Compound	Space group	Method	Result
Mo$_{3}$Tl$_{2}$As$_{3}$	P$\bar{6}$m2, no. 187	a learned potential, quasi-harmonic to first order, on a structure that the potential relaxed and DFT didn't	α$_{L}$ (directional avg., 300 K, ML potential) 17.7 ppm/K; average Grüneisen parameter at room temperature from a machine-learning potential 1.21; (∂P/∂T)_V at room temperature from a machine-learned interatomic potential 2.14 MPa/K; MLIP-predicted coefficient of thermal expansion α$_{a}$ at room temperature 22.3 ppm/K; α$_{b}$ (300 K, MLIP) 22.3 ppm/K; linear thermal expansion coefficient α$_{c}$ at room temperature calculated with a machine learning interatomic potential 8.5 ppm/K
PrBr	P6$_{3}$/mmc, no. 194	PET-OMat, quasi-harmonic to first order (on a structure that the potential relaxed and DFT didn't)	α$_{L}$ (directional avg., 300 K, ML potential) 26.4 ppm/K; MLIP-predicted coefficient of thermal expansion α$_{a}$ at room temperature 17.1 ppm/K; α$_{b}$ (300 K, MLIP) 17.1 ppm/K; linear thermal expansion coefficient α$_{c}$ at room temperature calculated with a machine learning interatomic potential 44.9 ppm/K